First-principles data

When Ca4Zn2In (R-3m) is calculated with DFT (r2SCAN), the absorption cross section per particle volume (C_abs/V) for a small sphere immersed in water, 400 to 700 nm is 35 μm²/μm³ and the absorption cross section per particle volume (C_abs/V) for a small sphere immersed in water, 700 to 1350 nm is 4.7 μm²/μm³.
When MgCdTe2 (P-6m2) (superlattice, 2/2 stacking) is calculated with DFT-LDA, the calculated band gap is 0.00 eV.
We ran r²SCAN+rVV10 on the (101) surface of Cd2SnSiAs4 (I-4) (ending in As over Cd) and found that its E_vac − EF is 5.02 eV.
We ran hybrid DFT (HSE06) on Sr2Pb4Te5S (C2/m) (remark: without LO-TO splitting) and found that its maximum zone-center phonon frequency (no LO-TO splitting) is 195 1/cm.
When ScZrAu2Zn2 (P-3m1) is calculated with DFT (r2SCAN), the volume is 17.7 Å^3/atom.
We ran r²SCAN+rVV10 on a (11-20)-oriented surface of CsCrTe2 (R-3m) (6.2 Å thin film) and found that its max. atomic spin moment ms is 3.598 Bohr magnetons.
We ran r²SCAN+SOC on Ge3As2Te6 (R3m) (remark: The undoped crystal's own electrons and holes change the coefficient by 10 μV/K or more up to 10²⁰ per cm³ at 300 K, up to 10²⁰ at 600 K and up to 10²⁰ at 900 K, and the second set's often at heavier doping and lower temperature too. Those values hang on the overlap, and on giving electrons and holes the same relaxation time. r2SCAN can close a real gap. HSE06 gives these bands no gap) and found that its ni at 300 K is 6.4e+19 cm⁻³, its ni at 600 K is 1.1e+20 cm⁻³ and its ni at 900 K is 1.9e+20 cm⁻³.
We ran DFT (r2SCAN) on CaY3Co (Pm-3m) and found that its mass density is 3.95 g/cm^3.